SrNi3Si4O12 (space group No. 5); PBE+U; conventional cell volume: 455.6 Å³; number of atoms in the cell: 40
BaAc2O4 (space group No. 166); r²SCAN+rVV10; conventional cell volume (hexagonal axes): 400.3 Å³; number of formula units Z: 3
AuCoO2 (space group No. 166); r2SCAN meta-GGA; conventional cell volume (hexagonal axes): 131.4 Å³; number of formula units Z: 3
CsKNb2N4 (space group F-43m); DFT (PBEsol); conventional cell volume: 683.7 Å³; number of formula units Z: 4